Q: What does DFT (r2SCAN) give for the (100) surface of EuAl2 (Fd-3m) (ending in half a plane of Al over Eu)?
A: The work function φ is 3.11 eV.

Task: estimate the vdW-DF-cx result for the CaY2As2(1 0 1) surface (P4/mbm) (10.5 Å thick film).
Answer: work function φ 2.64 eV